Simulation summary

r2SCAN meta-GGA gives Ti4AlSnC2 (titanium aluminum tin carbide) in No. 187 a formation energy of -0.79 eV per atom.
PET-OMat-S (machine-learned potential) predicts that Hf2FePtSb2 (hafnium iron platinum antimonide) in No. 122 has a formation energy of -0.72 eV per atom.
r2SCAN meta-GGA predicts that Li3Y3VS8 (lithium yttrium vanadium sulfide) in No. 166 has a formation energy of -1.85 eV per atom.
HSE06 hybrid DFT gives calcite-type VBO3 in R-3c a formation energy of -2.68 eV per atom.
r2SCAN meta-GGA predicts that MgFeAs (magnesium iron arsenide) in No. 129 has a formation energy of -0.41 eV per atom.
PET-OMAD-S (machine-learned potential) predicts that the Ti-Al-Pb compound Ti6AlPb in No. 164 has a formation energy of -0.19 eV per atom.
r2SCAN meta-GGA predicts that the Ta-Al-Ga compound Ta6AlGa in No. 200 has a formation energy of -0.14 eV per atom.
r²SCAN+U+rVV10 predicts that HgMnBr4 (mercury manganese bromide) in No. 166 has a formation energy of -0.89 eV per atom.